DFT-r2SCAN run on CdMgSTe (No. 139) finished: formation energy = -0.8 eV/atom